Simulation summary

Q: What does DFT (PBEsol) give for filled skutterudite LaOs4P12?
A: The mean linear thermal expansion at 300 K in the full quasi-harmonic approximation by PBEsol is 6.2 10⁻⁶/K and the share of the other modes' expansion at 300 K that stiffening modes cancel, by PBEsol is 0.0 %.

Q: What does DFT (PBEsol) give for Ba3AsI3 (I4_132)?
A: The mean linear thermal expansion at 300 K in the full quasi-harmonic approximation by PBEsol is 19.2 10⁻⁶/K and the share of the other modes' expansion at 300 K that stiffening modes cancel, by PBEsol is 4 %.

Task: estimate the PBEsol, fully quasi-harmonic result for YbAg2Si2 (I4/mmm).
Answer: mean linear thermal expansion at 300 K in the full quasi-harmonic approximation by PBEsol 15.3 10⁻⁶/K

Task: estimate the DFT (PBEsol) result for ScZr2Sn (Cmcm).
Answer: mean linear thermal expansion at 300 K in the full quasi-harmonic approximation by PBEsol 10.1 10⁻⁶/K and share of the other modes' expansion at 300 K that stiffening modes cancel, by PBEsol 0.0 %